Computed values

1. AgCu3O2 (space group R-3m): SevenNet-l3i5 (machine-learned potential) (remark: doubtful: it relaxed to a cell whose proportions differ from the given one's by over 8%) unit-cell volume (hexagonal axes) 260.9 Å³, number of formula units Z 3, volume per atom 14.50 Å³
2. La2YMn4Sn4 (space group Immm): DFT-r2SCAN (remark: not the ground state) unit cell volume (Z = 2) 531.5 Å³
3. Zr3C2Sb2 (space group P-3m1): DFT-r2SCAN volume of the conventional unit cell (7 atoms) 141.4 Å³
4. Mg3FeH6 (space group P63/mmc): DFT-r2SCAN unit-cell volume (Z = 2) 185.6 Å³